First-principles data

Compound; Space group; Theory; Mean bond length at the Se site for 5-fold coordination [Å]
ordered YTe1.25Se0.75; Fmm2; r²SCAN; 3.086